InGeSe3 (P-31m), valence-band holes / HSE06 + SOC / Seebeck coefficient at 300 K and a carrier concentration of 1e+18 cm⁻³ 602 μV K⁻¹ / Seebeck coefficient at 300 K and a carrier concentration of 1e+19 cm⁻³ 404 μV K⁻¹ / Seebeck coefficient at 300 K and a carrier concentration of 1e+20 cm⁻³ 208 μV K⁻¹ / Seebeck coefficient at 300 K and a carrier concentration of 1e+21 cm⁻³ 53 μV K⁻¹
CuMg2InSe4 (Cm), valence-band holes / r2SCAN + SOC (remark: The undoped crystal's own electrons and holes change the coefficient by 10 μV/K or more up to 10¹⁸ per cm³ at 300 K, up to 10¹⁹ at 600 K and up to 10²⁰ at 900 K, and the second set's often at heavier doping and lower temperature too. Those values, of which some even have their sign reversed, hang on the gap, and on giving electrons and holes the same relaxation time. r2SCAN usually makes a gap too narrow. HSE06 gives these bands a gap of 1.02 eV) / Seebeck coefficient at 300 K and a carrier concentration of 1e+18 cm⁻³ 551 μV K⁻¹ / Seebeck coefficient at 300 K and a carrier concentration of 1e+19 cm⁻³ 390 μV K⁻¹ / Seebeck coefficient at 300 K and a carrier concentration of 1e+20 cm⁻³ 197 μV K⁻¹ / Seebeck coefficient at 300 K and a carrier concentration of 1e+21 cm⁻³ 58 μV K⁻¹
Na3BiO3 (I-43m), valence-band holes / HSE06 + SOC (remark: The holes are so heavy that they may hop rather than move in bands, which the calculation assumes) / Seebeck coefficient at 300 K and a carrier concentration of 1e+18 cm⁻³ 823 μV K⁻¹ / Seebeck coefficient at 300 K and a carrier concentration of 1e+19 cm⁻³ 625 μV K⁻¹ / Seebeck coefficient at 300 K and a carrier concentration of 1e+20 cm⁻³ 426 μV K⁻¹ / Seebeck coefficient at 300 K and a carrier concentration of 1e+21 cm⁻³ 224 μV K⁻¹
BaSr3Sb2O (I4mm), free carriers (electrons) / HSE06 + SOC / Seebeck coefficient at 300 K and a carrier concentration of 1e+18 cm⁻³ -335 μV K⁻¹ / Seebeck coefficient at 300 K and a carrier concentration of 1e+19 cm⁻³ -153 μV K⁻¹ / Seebeck coefficient at 300 K and a carrier concentration of 1e+20 cm⁻³ -45 μV K⁻¹
InMo3Te3 (P6_3/m), valence-band holes / r2SCAN + SOC (remark: The undoped crystal's own electrons and holes change the coefficient by 10 μV/K or more up to 10²⁰ per cm³ at 300 K, up to 10²⁰ at 600 K and up to 10²⁰ at 900 K, and the second set's often at heavier doping and lower temperature too. Those values, of which some even have their sign reversed, hang on the overlap, and on giving electrons and holes the same relaxation time. r2SCAN can close a real gap) / Seebeck coefficient at 300 K and a carrier concentration of 1e+18 cm⁻³ 22 μV K⁻¹ / Seebeck coefficient at 300 K and a carrier concentration of 1e+19 cm⁻³ 24 μV K⁻¹ / Seebeck coefficient at 300 K and a carrier concentration of 1e+20 cm⁻³ 3 μV K⁻¹ / Seebeck coefficient at 300 K and a carrier concentration of 1e+21 cm⁻³ -15 μV K⁻¹
LaInPO (R-3m), electrons / r2SCAN + SOC / Seebeck coefficient at 300 K and a carrier concentration of 1e+18 cm⁻³ -644 μV K⁻¹ / Seebeck coefficient at 300 K and a carrier concentration of 1e+19 cm⁻³ -446 μV K⁻¹ / Seebeck coefficient at 300 K and a carrier concentration of 1e+20 cm⁻³ -248 μV K⁻¹ / Seebeck coefficient at 300 K and a carrier concentration of 1e+21 cm⁻³ -74 μV K⁻¹
orthorhombic perovskite BaHfS3, valence-band holes / HSE06 + SOC / Seebeck coefficient at 300 K and a carrier concentration of 1e+18 cm⁻³ 508 μV K⁻¹ / Seebeck coefficient at 300 K and a carrier concentration of 1e+19 cm⁻³ 325 μV K⁻¹ / Seebeck coefficient at 300 K and a carrier concentration of 1e+20 cm⁻³ 199 μV K⁻¹ / Seebeck coefficient at 300 K and a carrier concentration of 1e+21 cm⁻³ 100 μV K⁻¹
TlClO3 (R3m), free carriers (electrons) / r2SCAN + SOC / Seebeck coefficient at 300 K and a carrier concentration of 1e+18 cm⁻³ -629 μV K⁻¹ / Seebeck coefficient at 300 K and a carrier concentration of 1e+19 cm⁻³ -432 μV K⁻¹ / Seebeck coefficient at 300 K and a carrier concentration of 1e+20 cm⁻³ -244 μV K⁻¹ / Seebeck coefficient at 300 K and a carrier concentration of 1e+21 cm⁻³ -97 μV K⁻¹
Be2GeSiN4 (I-4), valence-band holes / HSE06 + SOC / Seebeck coefficient at 300 K and a carrier concentration of 1e+18 cm⁻³ 620 μV K⁻¹ / Seebeck coefficient at 300 K and a carrier concentration of 1e+19 cm⁻³ 423 μV K⁻¹ / Seebeck coefficient at 300 K and a carrier concentration of 1e+20 cm⁻³ 236 μV K⁻¹ / Seebeck coefficient at 300 K and a carrier concentration of 1e+21 cm⁻³ 98 μV K⁻¹
tetragonal Y2Ge2O7, valence-band holes / r2SCAN + SOC (remark: The holes are so heavy that they may hop rather than move in bands, which the calculation assumes) / Seebeck coefficient at 300 K and a carrier concentration of 1e+18 cm⁻³ 783 μV K⁻¹ / Seebeck coefficient at 300 K and a carrier concentration of 1e+19 cm⁻³ 585 μV K⁻¹ / Seebeck coefficient at 300 K and a carrier concentration of 1e+20 cm⁻³ 387 μV K⁻¹ / Seebeck coefficient at 300 K and a carrier concentration of 1e+21 cm⁻³ 194 μV K⁻¹
CaCO3-IIIb, free carriers (electrons) / r2SCAN + SOC / Seebeck coefficient at 300 K and a carrier concentration of 1e+18 cm⁻³ -667 μV K⁻¹ / Seebeck coefficient at 300 K and a carrier concentration of 1e+19 cm⁻³ -469 μV K⁻¹ / Seebeck coefficient at 300 K and a carrier concentration of 1e+20 cm⁻³ -274 μV K⁻¹ / Seebeck coefficient at 300 K and a carrier concentration of 1e+21 cm⁻³ -106 μV K⁻¹
Bi3AsTe6 (R3m), holes / r2SCAN + SOC (remark: The undoped crystal's own electrons and holes change the coefficient by 10 μV/K or more up to 10¹⁹ per cm³ at 300 K, up to 10²⁰ at 600 K and up to 10²⁰ at 900 K, and the second set's often at heavier doping and lower temperature too. Those values, of which some even have their sign reversed, hang on the gap, and on giving electrons and holes the same relaxation time. r2SCAN usually makes a gap too narrow. HSE06 gives these bands a gap of 0.07 eV) / Seebeck coefficient at 300 K and a carrier concentration of 1e+18 cm⁻³ 96 μV K⁻¹ / Seebeck coefficient at 300 K and a carrier concentration of 1e+19 cm⁻³ 211 μV K⁻¹ / Seebeck coefficient at 300 K and a carrier concentration of 1e+20 cm⁻³ 95 μV K⁻¹
epsilon-InSe (P-6m2), free carriers (electrons) / HSE06 + SOC / Seebeck coefficient at 300 K and a carrier concentration of 1e+18 cm⁻³ -232 μV K⁻¹ / Seebeck coefficient at 300 K and a carrier concentration of 1e+19 cm⁻³ -81 μV K⁻¹ / Seebeck coefficient at 300 K and a carrier concentration of 1e+20 cm⁻³ -20 μV K⁻¹
Au3SbS3 (R3c), free carriers (electrons) / HSE06 + SOC / Seebeck coefficient at 300 K and a carrier concentration of 1e+18 cm⁻³ -530 μV K⁻¹ / Seebeck coefficient at 300 K and a carrier concentration of 1e+19 cm⁻³ -334 μV K⁻¹ / Seebeck coefficient at 300 K and a carrier concentration of 1e+20 cm⁻³ -155 μV K⁻¹ / Seebeck coefficient at 300 K and a carrier concentration of 1e+21 cm⁻³ -38 μV K⁻¹
BaTi2O5 (C2/m), free carriers (electrons) / HSE06 + SOC / Seebeck coefficient at 300 K and a carrier concentration of 1e+18 cm⁻³ -492 μV K⁻¹ / Seebeck coefficient at 300 K and a carrier concentration of 1e+19 cm⁻³ -296 μV K⁻¹ / Seebeck coefficient at 300 K and a carrier concentration of 1e+20 cm⁻³ -125 μV K⁻¹ / Seebeck coefficient at 300 K and a carrier concentration of 1e+21 cm⁻³ -32 μV K⁻¹
K2HgO2 (I4/mmm), free carriers (electrons) / r2SCAN + SOC / Seebeck coefficient at 300 K and a carrier concentration of 1e+18 cm⁻³ -636 μV K⁻¹ / Seebeck coefficient at 300 K and a carrier concentration of 1e+19 cm⁻³ -438 μV K⁻¹ / Seebeck coefficient at 300 K and a carrier concentration of 1e+20 cm⁻³ -241 μV K⁻¹ / Seebeck coefficient at 300 K and a carrier concentration of 1e+21 cm⁻³ -62 μV K⁻¹
RhAs3 (Im-3), valence-band holes / HSE06 + SOC / Seebeck coefficient at 300 K and a carrier concentration of 1e+18 cm⁻³ 76 μV K⁻¹ / Seebeck coefficient at 300 K and a carrier concentration of 1e+19 cm⁻³ 50 μV K⁻¹
Sc11Nb3O24 (P1), valence-band holes / HSE06 + SOC / Seebeck coefficient at 300 K and a carrier concentration of 1e+18 cm⁻³ 659 μV K⁻¹ / Seebeck coefficient at 300 K and a carrier concentration of 1e+19 cm⁻³ 462 μV K⁻¹ / Seebeck coefficient at 300 K and a carrier concentration of 1e+20 cm⁻³ 274 μV K⁻¹ / Seebeck coefficient at 300 K and a carrier concentration of 1e+21 cm⁻³ 122 μV K⁻¹
Nd2HgO4 (C2/m), free carriers (electrons) / DFT-HSE06 / Seebeck coefficient at 300 K and a carrier concentration of 1e+18 cm⁻³ -529 μV K⁻¹ / Seebeck coefficient at 300 K and a carrier concentration of 1e+19 cm⁻³ -333 μV K⁻¹ / Seebeck coefficient at 300 K and a carrier concentration of 1e+20 cm⁻³ -153 μV K⁻¹ / Seebeck coefficient at 300 K and a carrier concentration of 1e+21 cm⁻³ -31 μV K⁻¹
rock-salt YN, valence-band holes / HSE06 + SOC / Seebeck coefficient at 300 K and a carrier concentration of 1e+18 cm⁻³ 494 μV K⁻¹ / Seebeck coefficient at 300 K and a carrier concentration of 1e+19 cm⁻³ 300 μV K⁻¹ / Seebeck coefficient at 300 K and a carrier concentration of 1e+20 cm⁻³ 139 μV K⁻¹ / Seebeck coefficient at 300 K and a carrier concentration of 1e+21 cm⁻³ 42 μV K⁻¹
InSbTe2 (R3m), valence-band holes / HSE06 + SOC / Seebeck coefficient at 300 K and a carrier concentration of 1e+18 cm⁻³ -7 μV K⁻¹ / Seebeck coefficient at 300 K and a carrier concentration of 1e+20 cm⁻³ 80 μV K⁻¹ / Seebeck coefficient at 300 K and a carrier concentration of 1e+21 cm⁻³ 24 μV K⁻¹
Ag2O3 (Fdd2), electrons / HSE06 + SOC / Seebeck coefficient at 300 K and a carrier concentration of 1e+18 cm⁻³ -573 μV K⁻¹ / Seebeck coefficient at 300 K and a carrier concentration of 1e+19 cm⁻³ -377 μV K⁻¹ / Seebeck coefficient at 300 K and a carrier concentration of 1e+20 cm⁻³ -195 μV K⁻¹ / Seebeck coefficient at 300 K and a carrier concentration of 1e+21 cm⁻³ -56 μV K⁻¹
Bi2O2S (Pnnm), valence-band holes / r2SCAN + SOC (remark: The undoped crystal's own electrons and holes change the coefficient by 10 μV/K or more up to 10¹⁸ per cm³ at 900 K, and the second set's often at heavier doping and lower temperature too. Those values hang on the gap, and on giving electrons and holes the same relaxation time. r2SCAN usually makes a gap too narrow. HSE06 gives these bands a gap of 1.25 eV) / Seebeck coefficient at 300 K and a carrier concentration of 1e+18 cm⁻³ 600 μV K⁻¹ / Seebeck coefficient at 300 K and a carrier concentration of 1e+19 cm⁻³ 402 μV K⁻¹ / Seebeck coefficient at 300 K and a carrier concentration of 1e+20 cm⁻³ 209 μV K⁻¹ / Seebeck coefficient at 300 K and a carrier concentration of 1e+21 cm⁻³ 111 μV K⁻¹
cubic Sc2O3 (Ia-3), valence-band holes / r2SCAN + SOC / Seebeck coefficient at 300 K and a carrier concentration of 1e+18 cm⁻³ 759 μV K⁻¹ / Seebeck coefficient at 300 K and a carrier concentration of 1e+19 cm⁻³ 561 μV K⁻¹ / Seebeck coefficient at 300 K and a carrier concentration of 1e+20 cm⁻³ 363 μV K⁻¹ / Seebeck coefficient at 300 K and a carrier concentration of 1e+21 cm⁻³ 168 μV K⁻¹
Zn2BeO3 (Imm2), electrons / HSE06 + SOC / Seebeck coefficient at 300 K and a carrier concentration of 1e+18 cm⁻³ -353 μV K⁻¹ / Seebeck coefficient at 300 K and a carrier concentration of 1e+19 cm⁻³ -168 μV K⁻¹ / Seebeck coefficient at 300 K and a carrier concentration of 1e+20 cm⁻³ -48 μV K⁻¹
bixbyite Dy2O3, free carriers (electrons) / r2SCAN + SOC / Seebeck coefficient at 300 K and a carrier concentration of 1e+18 cm⁻³ -403 μV K⁻¹ / Seebeck coefficient at 300 K and a carrier concentration of 1e+19 cm⁻³ -212 μV K⁻¹ / Seebeck coefficient at 300 K and a carrier concentration of 1e+20 cm⁻³ -68 μV K⁻¹
pyrochlore Y2Hf2O7 (Fd-3m), valence-band holes / HSE06 + SOC / Seebeck coefficient at 300 K and a carrier concentration of 1e+18 cm⁻³ 608 μV K⁻¹ / Seebeck coefficient at 300 K and a carrier concentration of 1e+19 cm⁻³ 412 μV K⁻¹ / Seebeck coefficient at 300 K and a carrier concentration of 1e+20 cm⁻³ 235 μV K⁻¹ / Seebeck coefficient at 300 K and a carrier concentration of 1e+21 cm⁻³ 126 μV K⁻¹
antipolar orthorhombic HfO2, valence-band holes / HSE06 + SOC / Seebeck coefficient at 300 K and a carrier concentration of 1e+18 cm⁻³ 711 μV K⁻¹ / Seebeck coefficient at 300 K and a carrier concentration of 1e+19 cm⁻³ 513 μV K⁻¹ / Seebeck coefficient at 300 K and a carrier concentration of 1e+20 cm⁻³ 316 μV K⁻¹ / Seebeck coefficient at 300 K and a carrier concentration of 1e+21 cm⁻³ 139 μV K⁻¹
Sr(NO3)2 (Pa-3), free carriers (electrons) / HSE06 + SOC (remark: The electrons are so heavy that they may hop rather than move in bands, which the calculation assumes) / Seebeck coefficient at 300 K and a carrier concentration of 1e+18 cm⁻³ -820 μV K⁻¹ / Seebeck coefficient at 300 K and a carrier concentration of 1e+19 cm⁻³ -621 μV K⁻¹ / Seebeck coefficient at 300 K and a carrier concentration of 1e+20 cm⁻³ -422 μV K⁻¹ / Seebeck coefficient at 300 K and a carrier concentration of 1e+21 cm⁻³ -221 μV K⁻¹
CdGaPS (R3m), electrons / r2SCAN + SOC / Seebeck coefficient at 300 K and a carrier concentration of 1e+18 cm⁻³ -235 μV K⁻¹ / Seebeck coefficient at 300 K and a carrier concentration of 1e+19 cm⁻³ -83 μV K⁻¹ / Seebeck coefficient at 300 K and a carrier concentration of 1e+20 cm⁻³ -26 μV K⁻¹
Ag5ScF8 (C2), holes / r2SCAN + SOC (remark: The undoped crystal's own electrons and holes change the coefficient by 10 μV/K or more up to 10¹⁹ per cm³ at 900 K, and the second set's often at heavier doping and lower temperature too. Those values, of which some even have their sign reversed, hang on the gap, and on giving electrons and holes the same relaxation time. r2SCAN usually makes a gap too narrow. HSE06 gives these bands a gap of 2.71 eV; The holes are so heavy that they may hop rather than move in bands, which the calculation assumes) / Seebeck coefficient at 300 K and a carrier concentration of 1e+18 cm⁻³ 762 μV K⁻¹ / Seebeck coefficient at 300 K and a carrier concentration of 1e+19 cm⁻³ 564 μV K⁻¹ / Seebeck coefficient at 300 K and a carrier concentration of 1e+20 cm⁻³ 366 μV K⁻¹ / Seebeck coefficient at 300 K and a carrier concentration of 1e+21 cm⁻³ 170 μV K⁻¹
AgTaO3 (R-3c), valence-band holes / r2SCAN + SOC / Seebeck coefficient at 300 K and a carrier concentration of 1e+18 cm⁻³ 771 μV K⁻¹ / Seebeck coefficient at 300 K and a carrier concentration of 1e+19 cm⁻³ 573 μV K⁻¹ / Seebeck coefficient at 300 K and a carrier concentration of 1e+20 cm⁻³ 375 μV K⁻¹ / Seebeck coefficient at 300 K and a carrier concentration of 1e+21 cm⁻³ 183 μV K⁻¹